DFT results

r2SCAN with HSE06 band edges run on K2LiAlH6 in R-3m, K vacancy, site 6c at 0 0 0.29 (remark: further charges may be stable) finished: FWHM at 300 K of the luminescence from electron capture by a centre of charge 0 = 1.06 eV
DFT (r2SCAN) run on iron hafnium silicide Fe2HfSi in Fm-3m finished: volume = 13 Å³ per atom
DFT (r2SCAN) run on Na3SnSi3O9F in C2/m finished: nearest-neighbour Si–O distance = 1.61 angstrom, nearest-neighbour Sn–O distance = 2.05 angstrom, nearest-neighbour Na–F distance = 2.13 angstrom
r2SCAN+rVV10 run on cesium ytterbium iodide CsYbI3 in Pnma finished: heat of formation = -1.8 eV atom⁻¹
DFT (r2SCAN) run on palladium indium selenide Pd7InSe2 in I4/mmm finished: Pd 4d partial density of states at the Fermi level per eV per Pd atom = 0.51, In 5s partial density of states at the Fermi level per eV per In atom = 0.082, In 5p partial density of states at the Fermi level per eV per In atom = 0.096, Se 4p partial density of states at the Fermi level per eV per Se atom = 0.75
DFT (r2SCAN) run on Mg4Ru5P2 in Pbam finished: heat of formation = -0.4 eV atom⁻¹
HSE06+SOC run on cubic ZrP2O7 in Pa-3, mobile electrons finished: 900 K Seebeck coefficient when doped to 1e+18 carriers per cubic centimeter = -735 μV K⁻¹, 900 K Seebeck coefficient when doped to 1e+19 carriers per cubic centimeter = -537 μV K⁻¹, 900 K Seebeck coefficient when doped to 1e+20 carriers per cubic centimeter = -339 μV K⁻¹, 900 K Seebeck coefficient when doped to 1e+21 carriers per cubic centimeter = -148 μV K⁻¹
DFT (r2SCAN) run on Nb-Re-Au compound Nb6ReAu in Pm-3, (211) facet finished: surface energy σ = 2.7 J/m²
DFT (r2SCAN) run on La3O3(BO3) in P-3 finished: magnetic moment = 0.0 Bohr magnetons per atom
r2SCAN+rVV10 run on C8H20Cl4N2Pb in P21/c finished: hole effective mass along the c axis = 0.47 m_0, hole effective mass along the b axis = 0.47 m_0
DFT (r2SCAN) run on stannite Cu2ZnSnS4, (110) facet, Cu2S2-terminated, with ZnSnS2 beneath finished: electron work function = 5.7 eV [experimental value: Cu2ZnSnS4 (I-4): work function 4.68 eV (single crystal, slight residual surface contamination, XPS)]
DFT (r2SCAN) run on Cu2GeTeSe2 in Imm2 finished: nearest-neighbour Ge–Se distance = 2.39 angstrom, nearest-neighbour Cu–Se distance = 2.41 angstrom, nearest-neighbour Cu–Te distance = 2.58 angstrom